DFT results

Sr3In2Sn2 [C2/m] | DFT-r2SCAN | energy above the ground-state hull: 63 meV atom⁻¹ | energy of cohesion: 3.04 eV per atom | DOS at the Fermi level: 0.34 per eV per atom | bare electronic specific heat coefficient γ: 5.67 mJ/(mol K²) | density: 5.07 g cm⁻³ | energy of formation including the spin-orbit interaction: -0.662 eV per atom
InGa2Sn2 [I4/mmm] | DFT-r2SCAN | energy above the ground-state hull: 126 meV atom⁻¹ | energy of cohesion: 2.79 eV per atom | DOS at the Fermi level: 0.34 per eV per atom | bare electronic specific heat coefficient γ: 3.95 mJ/(mol K²) | density: 6.43 g cm⁻³ | energy of formation including the spin-orbit interaction: 0.130 eV per atom
Ca6Se5 [C2/m] | r2SCAN+rVV10 | isochoric heat capacity C_V at T = 50 K: 84 J/(mol K) | isochoric heat capacity C_V at T = 100 K: 186 J/(mol K) | isochoric heat capacity C_V at T = 200 K: 246 J/(mol K) | isochoric heat capacity C_V at T = 298 K: 262 J/(mol K) | isochoric heat capacity C_V at T = 600 K: 271 J/(mol K) | isochoric heat capacity C_V at T = 1000 K: 273 J/(mol K)
SrLa5Ag6 [Cmmm] | DFT-r2SCAN | energy above the ground-state hull: 14 meV atom⁻¹ | energy of cohesion: 3.48 eV per atom | DOS at the Fermi level: 0.76 per eV per atom | bare electronic specific heat coefficient γ: 21.5 mJ/(mol K²) | density: 7.06 g cm⁻³